When NbGe38Sb7I8 (space group R3) is calculated with HSEsol, the volume of the unit cell (hexagonal axes, Z = 3) is 3799 Å³. We ran r2SCAN+U on RaNiAtO6 (space group C2) and found that its volume of the unit cell (18 atoms) is 288.5 Å³ and its volume per atom is 16.03 Å³. When Ba2Au2Sn (space group C2/m) is calculated with GGA-PBEsol, the volume of the unit cell (Z = 2) is 293.6 Å³ and the volume per atom is 29.36 Å³. We ran PET-OMat-S (machine-learned potential) on Co2PdAu5Ni6 (space group C2) and found that its volume of the unit cell (Z = 2) is 385.3 Å³. When Li2GeO3 (space group Cmc21) is calculated with MACE-MPA-0 (machine-learned potential), the volume of the unit cell (Z = 4) is 267.1 Å³. We ran GFN1-xTB (tight binding) on Ti3SiO8 (space group P2/m) and found that its volume of the unit cell is 107.6 Å³ and its number of formula units Z is 1. We ran B1WC on PdTl2F6 (space group Fm-3m) and found that its volume of the unit cell (Z = 4) is 621.5 Å³. We ran HISS on Nb2Rh2In (space group I4/mmm) (remark: doubtful: it relaxed to a cell whose proportions differ from the given one's by over 8%) and found that its volume of the unit cell is 166.6 Å³ and its number of formula units Z is 2.